At the r2SCAN+U level, CrInO2 in R-3m shows a unit cell volume (hexagonal axes) of 151.7 Å³ and a number of atoms in the cell of 12.
At the PBEsol level, InAsF4 in Cmmm shows a cell volume (Z = 2) of 217.0 Å³ and a volume per atom of 18.08 Å³.
At the r2SCAN level, CdCsAsO4 in P21/m shows a unit cell volume of 254.2 Å³ and a number of formula units Z of 2.
According to HSE06, LaRhTl4Si2 in P4/mmm has a cell volume of 189.5 Å³ and a number of formula units Z of 1.
At the r2SCAN level, K2Ba5Nb8O26 in Cm shows a unit cell volume of 1175 Å³ and a number of formula units Z of 2.
At the r2SCAN level, Pd5InGe in P4/nmm shows a unit-cell volume (Z = 2) of 225.7 Å³ and a volume per atom of 16.12 Å³.
According to r2SCAN+rVV10, C14H14AgN5O2 in P2/c has a unit cell volume of 702.0 Å³ and a number of atoms in the cell of 72.
At the LDA level, zincblende gallium(III) phosphide in F-43m shows a conventional cell volume of 156.4 Å³, a number of formula units Z of 4 and a volume per atom of 19.55 Å³.
According to PET-OMat-S (machine-learned potential), GeWO5 in Amm2 has a volume of the unit cell (Z = 2) of 182.2 Å³ and a volume per atom of 13.01 Å³.
At the PBEsol level, Sn2SSe in P-4m2 shows a unit cell volume (4 atoms) of 109.4 Å³ and a volume per atom of 27.35 Å³.
At the MACE-MPA-0 (machine-learned potential) level, Pb5C4Ge in R3m shows a unit-cell volume (hexagonal axes, Z = 3) of 630.2 Å³.
According to mBEEF, ZnPt3Ca2 in R-3m has a volume of the unit cell (hexagonal axes) of 328.2 Å³, a number of atoms in the cell of 18 and a volume per atom of 18.24 Å³.
At the SevenNet-0 (machine-learned potential) level, A15 PtNb3 in Pm-3n shows a cell volume (Z = 2) of 141.2 Å³ and a volume per atom of 17.65 Å³.
According to r2SCAN, InPt4Sc2Si in Amm2 has a unit cell volume of 274.2 Å³ and a number of formula units Z of 2.
According to r2SCAN, 3R delafossite CuYO2 has a conventional cell volume (hexagonal axes) of 183.7 Å³ and a number of atoms in the cell of 12.
At the r2SCANh level, Ca8Mg8(AsO4)7(SeO4)F8 in C2 shows a volume of the unit cell (128 atoms) of 1553 Å³.
At the LDA level, IrCsTe2 in P63/mmc shows a unit cell volume of 230.1 Å³ and a number of atoms in the cell of 8.
According to PBEsol, AlBN2 in Pmc21 has a unit cell volume (Z = 2) of 64.36 Å³ and a volume per atom of 8.045 Å³.
According to PBE, TiSnPb2O6 in P4/mmm has a cell volume (Z = 1) of 132.2 Å³.
At the MACE-MPA-0 (machine-learned potential) level, CuCe2S4 in I4/mmm shows a unit-cell volume of 291.8 Å³ and a number of atoms in the cell of 14.
At the r2SCAN level, Al4CuFe3 in P4/mmm shows a conventional cell volume (Z = 1) of 99.36 Å³ and a volume per atom of 12.42 Å³.
According to PET-MAD-S 1.6 (machine-learned potential), ScK3H6 in C2/m has a unit cell volume (20 atoms) of 352.8 Å³ and a volume per atom of 17.64 Å³.
At the r2SCAN level, PdNiZr4 in P4/mmm shows a unit-cell volume of 115.6 Å³ and a number of formula units Z of 1.
At the HSE06 level, IrMo in P4/mmm shows a volume of the conventional unit cell (2 atoms) of 29.03 Å³ and a volume per atom of 14.51 Å³.
At the PBEsol level, Ni4Co in C2/m shows a cell volume V (10 atoms) of 103.7 Å³.
At the PBEsol level, cuprous aluminum tetrabromide (CuAlBr4) in I-4 (remark: doubtful: it relaxed to a cell whose proportions differ from the given one's by over 8%) shows a unit cell volume (Z = 2) of 344.1 Å³ and a volume per atom of 28.68 Å³.
According to r2SCAN, ZnAgSr6 in I4/mmm has a cell volume V of 672.6 Å³ and a number of formula units Z of 2.
According to PBEsol, SnSi5C6 in C2 has a unit cell volume (Z = 2) of 268.1 Å³.
At the PBEsol level, strontium magnesium molybdenum oxide (Sr2MgMoO6) in I4/m shows a cell volume (20 atoms) of 243.3 Å³.
At the PW91 level, Al3CuNi in P3m1 shows a unit-cell volume (Z = 1) of 72.50 Å³.
At the MACE-MPA-0 (machine-learned potential) level, Ni2LuGe2 in I4/mmm shows a cell volume V of 158.0 Å³, a number of atoms in the cell of 10 and a volume per atom of 15.80 Å³.
According to HSE06, AlGaRh2Hf2 in P-6m2 has a conventional cell volume of 99.45 Å³, a number of formula units Z of 1 and a volume per atom of 16.57 Å³.